alpha-quartz-type boron phosphate, 300 K by r²SCAN -> lattice thermal conductivity within one 100 nm grain (a) 7.2 W/(m K), lattice thermal conductivity within one 100 nm grain (b) 7.2 W/(m K), lattice thermal conductivity within one 100 nm grain (c) 14 W/(m K)
Cu₂SiTe₃ in Cc by r²SCAN -> bulk modulus 58 GPa
BiSnSe3 in P21/m by r²SCAN+rVV10 -> elastic constant (C44) 17.1 GPa, elastic constant (C55) 13.8 GPa, elastic constant (C66) 9.5 GPa, elastic constant (C15) 5.4 GPa, elastic constant (C25) 2.4 GPa, elastic constant (C35) 7.5 GPa
RuTa₂Te₄ in P1̄ by r²SCAN+rVV10 -> electrons per atom (filled shells, Te 5p) 4.2, band centre from the Fermi level (filled shells, Te 5p) -3.12 eV